Calculated properties

formula	space group	functional	energy given off in reacting with ice [eV per molecule]
AsP3U3	R3c	r2SCAN	1.67